bixbyite In2O3 (Ia-3), vacancy–F defect pair (V(O)–F(O)) | DFT-HSE06 | binding energy (positive if they attract) (F_O(+1) + v_O(+2) → F_O–v_O(+3)): -0.66 eV | binding energy (positive if they attract) (F_O(+1) + v_O(+1) → F_O–v_O(+2)): -0.30 eV | binding energy (positive if they attract) (F_O(+1) + v_O(+1) + e⁻ → F_O–v_O(+1)): 0.04 eV
wurtzite AlN, vacancy–Li defect pair (V(N)–Li(Al)) | DFT-HSE06 | binding energy (positive if they attract) (Fermi level at the valence band's top): 1.44 eV | binding energy (positive if they attract) (Fermi level at mid-gap): 2.25 eV | binding energy (positive if they attract) (Fermi level at the conduction band's bottom): -0.01 eV | binding energy (positive if they attract) (between neutral defects): 5.65 eV
hexagonal La2O3 (P-3m1), Ge on La's site next to Ge on La's site | PBE0 | binding energy (positive if they attract) (Ge_La(+1) + Ge_La(+1) → Ge_La–Ge_La(+2)): -0.14 eV | binding energy (positive if they attract) (Ge_La(-1) + Ge_La(+1) → Ge_La–Ge_La(0)): 0.71 eV | binding energy (positive if they attract) (Ge_La(-1) + Ge_La(-1) → Ge_La–Ge_La(-2)): 0.36 eV
HfZrO4 (Pc), vacancy–Si defect pair (V(Hf)–Si(Hf)), compositionally ordered alloy | DFT-HSE06 (remark: Si_Hf–v_Hf(+1) can rearrange into a lower defect; the host may rearrange around Si_Hf–v_Hf(+1); a lower state of Si_Hf–v_Hf(+1) may be missing; v_Hf(0) can rearrange into a lower defect; the host may rearrange around v_Hf(0); v_Hf can rearrange into a lower defect) | binding energy (positive if they attract) (Fermi level at the host's own trapped hole's level): 1.03 eV
monoclinic HfO2 (P2_1/c), Sc–Ba defect pair (Sc(Hf)–Ba(Hf)) | DFT-HSE06 | binding energy (positive if they attract) (Ba_Hf(-2) + Sc_Hf(-1) → Ba_Hf–Sc_Hf(-3)): -0.21 eV
4H-SiC, Sc–C defect pair (Sc(Si)–C(Si)) | DFT-HSE06 | binding energy (positive if they attract) (C_Si(0) + Sc_Si(0) + h⁺ → C_Si–Sc_Si(+1)): 0.95 eV | binding energy (positive if they attract) (C_Si(0) + Sc_Si(0) → C_Si–Sc_Si(0)): 0.73 eV | binding energy (positive if they attract) (C_Si(0) + Sc_Si(-1) → C_Si–Sc_Si(-1)): 0.08 eV
low quartz (SiO2), vacancy–S defect pair (V(Si)–S(O)) | DFT-HSE06 | binding energy (positive if they attract) (Fermi level at mid-gap): 6.76 eV | binding energy (positive if they attract) (between neutral defects): 6.76 eV
zircon-type HfSiO4, Si–B defect pair (Si(Hf)–B(Si)) | DFT-HSE06 (remark: the host may rearrange around B_Si–Si_Hf(+2); the host may rearrange around Si_Hf(+2)) | binding energy (positive if they attract) (Fermi level at the valence band's top): 0.80 eV
m-ZrO2, H–Cl defect pair (H(i)–Cl(O)) | DFT-HSE06 (remark: the host may rearrange around Cl_O(+3)) | binding energy (positive if they attract) (Cl_O(+3) + H_i(+1) → Cl_O–H_i(+4)): -0.25 eV
tetragonal rutile SnO2, Ga–Al defect pair (Ga(Sn)–Al(Sn)) | DFT-HSE06 (remark: the host may rearrange around Al_Sn–Ga_Sn(+1); a lower state of Al_Sn–Ga_Sn(+1) may be missing) | binding energy (positive if they attract) (Al_Sn(0) + Ga_Sn(+1) → Al_Sn–Ga_Sn(+1)): 1.18 eV
α-quartz GeO2 (P3_121), H–Y defect pair (H(i)–Y(Ge)) | DFT-HSE06 (remark: the host may rearrange around Y_Ge–H_i(+2); Y_Ge can rearrange into a lower defect; the host may rearrange around Y_Ge(+1)) | binding energy (positive if they attract) (Y_Ge(+1) + H_i(+1) → Y_Ge–H_i(+2)): 0.68 eV
rutile TiO2 (P42/mnm), Ga on Ti's site next to Mg on Ti's site | DFT-HSE06 (remark: sensitive to the host's soft mode; Ga_Ti–Mg_Ti(0) may not be converged) | binding energy (positive if they attract) (between neutral defects): 0.13 eV
zircon-type ZrSiO4, N–Al defect pair (N(O)–Al(Si)) | DFT-HSE06 (remark: Al_Si–N_O(+6) has rearranged away from the named sites; Al_Si–N_O(+6) may not be converged; N_O(+5) can rearrange into a lower defect; N_O(+5) may not be converged; the host may rearrange around N_O(+5)) | binding energy (positive if they attract) (Fermi level at the valence band's top): 5.52 eV
wurtzite GaN (P63mc), Fe on Ga's site next to interstitial Ga | DFT-HSE06 (remark: Fe_Ga–Ga_i(+3) has rearranged away from the named sites) | binding energy (positive if they attract) (Fermi level at the valence band's top): 1.38 eV
InGaZnO4 (P2/m), Si–Al defect pair (Si(Ga)–Al(Ga)), compositionally ordered alloy | DFT-HSE06 | binding energy (positive if they attract) (Al_Ga(0) + Si_Ga(+1) → Al_Ga–Si_Ga(+1)): 0.04 eV
bixbyite Sc2O3, Mg–F defect pair (Mg(Sc)–F(O)) | DFT-HSE06 | binding energy (positive if they attract) (F_O(+1) + Mg_Sc(0) → F_O–Mg_Sc(+1)): 0.26 eV | binding energy (positive if they attract) (F_O(+1) + Mg_Sc(-1) → F_O–Mg_Sc(0)): 0.52 eV